Calculated properties

At the SOGGA level, MoN4Zr4 (I4/m, no. 87) shows a cell volume (18 atoms) of 222.6 Å³ and a volume per atom of 12.37 Å³. According to r2SCAN, AgBaIn4Pd2 (R-3m, no. 166) has a cell volume (hexagonal axes) of 579.4 Å³, a number of formula units Z of 3 and a volume per atom of 24.14 Å³. According to LDA, IrNi2PtSi2 (P4mm, no. 99) has a cell volume of 72.86 Å³, a number of atoms in the cell of 6 and a volume per atom of 12.14 Å³. According to optB88-vdW, Nd10OSe14 (I41/acd) has a cell volume of 5150 Å³ and a number of atoms in the cell of 200. At the PBEsol level, copper chromium diselenide (R3m, no. 160) shows a cell volume (hexagonal axes) of 220.2 Å³ and a number of atoms in the cell of 12. At the r2SCAN level, C2CdNa2O6 (R-3, no. 148) shows a cell volume (hexagonal axes) of 379.8 Å³ and a number of formula units Z of 3. According to r2SCAN+rVV10, As2C15O15W3 (P-1, no. 2) has a cell volume (70 atoms) of 1129 Å³. At the r2SCAN level, Al17W4 (C2/c, no. 15) shows a cell volume (Z = 4) of 1275 Å³. At the r2SCAN level, Er3Si3O10F (P21/c) shows a cell volume (68 atoms) of 819.4 Å³. According to r2SCAN, Cl4K2Ni (I4/mmm, no. 139) has a cell volume of 359.4 Å³, a number of atoms in the cell of 14 and a volume per atom of 25.67 Å³. At the r2SCAN level, CoFeScSn (F-43m, no. 216) shows a cell volume (16 atoms) of 246.2 Å³. According to HSE06, LiTaO2 (P63/mmc) has a cell volume (8 atoms) of 75.60 Å³. At the r2SCAN level, GePtRu3Si3 (P4mm, no. 99) shows a cell volume (Z = 1) of 105.2 Å³ and a volume per atom of 13.15 Å³. According to r2SCAN+U, MoNaO6Os (P3, no. 143) has a cell volume (Z = 1) of 116.9 Å³. According to r2SCAN+D3(BJ), BrHSTi (R3m, no. 160) has a cell volume (hexagonal axes) of 187.2 Å³, a number of atoms in the cell of 12 and a volume per atom of 15.60 Å³. According to SevenNet-l3i5 (machine-learned potential), AlInN2 (P3m1, no. 156) has a cell volume (4 atoms) of 53.19 Å³.